Simulation summary

Q: What does r2SCAN+rVV10 give for C6H7NO3 [#11] (at 6 GPa)?
A: The calculated minimum direct band gap is 3.097 eV.

Q: What does r2SCAN+rVV10 give for the (011) surface plane of K2NaAlP2 (potassium sodium aluminum phosphide) [#72] (outermost layer P, subsurface K)?
A: The surface energy per unit area is 0.63 J m⁻².

Q: What does r2SCAN+rVV10 with HSE06 band edges give for cubic Ag(110) on a tetragonal CuInTe2(110) substrate, lattice match 2 (remark: this method failed a lab check: a barrier's change between two metals on one substrate)?
A: The n-type SBH is 0.407 eV and the p-type SBH is 0.424 eV.

Task: estimate the r2SCAN+U result for PbNiSe2O6 [#36].
Answer: average net Bader charge per Pb atom 1.49 e, average net Bader charge per Ni atom 1.39 e, average net Bader charge per Se atom 2.05 e and average net Bader charge per O atom -1.16 e

Task: estimate the r2SCAN with HSE06 band edges result for Au3Ti on top of SiO2 (remark: a learned potential made the glass; doubtful).
Answer: p-type SBH 4.93 eV

Q: What does r2SCAN+rVV10 give for C5H13KN2O9P2 [#2]?
A: The bulk/shear modulus ratio is 2.70, the longitudinal acoustic velocity is 4.57 km/s, the transverse elastic wave velocity vt is 2.27 km/s, the mean acoustic wave velocity is 2.55 km/s, the Debye characteristic temperature is 360 K and the lower limit of lattice thermal conductivity is 1.1 W/(m·K).

Task: estimate the a learned potential result for a-Si0.64Sr0.29Ti0.07O1.04N0.45.
Answer: ρ_mass 3.285 g/cm3, atomic density (N) 70.657 atoms/nm³ and average coordination number of the cations 4.917

Q: What does r²SCAN give for TaNbO5 (tantalum niobium oxide) [#62]?
A: The hole mass along the b-axis is 1.2 mₑ, the mh* along c is 9.2 mₑ and the hole effective mass along the a axis is 28 mₑ.

Task: estimate the PBEsol+D3(BJ) result for Ga2TeSe4 [#87].
Answer: Debye temperature ΘD from the average sound velocity 243.0 K

Q: What does HSE give for P on S's site next to a vacancy of Mo in 2H-MoS2 [P63/mmc] (remark: P_S–v_Mo(-3) may not be converged; P_S–v_Mo can rearrange into a lower defect)?
A: The total magnetization for charge state q = -3 is 0 μ_B.

Q: What does r2SCAN+SOC give for holes in PaOBr3 [C2/m]?
A: The max. power factor/τ (T = 300 K) is 7.2 ×10¹⁰ W/(m K² s), the max. power factor/τ (T = 600 K) is 12 ×10¹⁰ W/(m K² s) and the max. power factor/τ (T = 900 K) is 16 ×10¹⁰ W/(m K² s).

Task: estimate the HSE result for Cd2CN2F2 [#164].
Answer: average volume per atom 13.4 Å³/atom